HfTaN (Cmmm, orthorhombic) / PET-OMAD-S (machine-learned potential) / unit cell volume: 170.1 Å³ / number of atoms in the cell: 12 / volume per atom: 14.18 Å³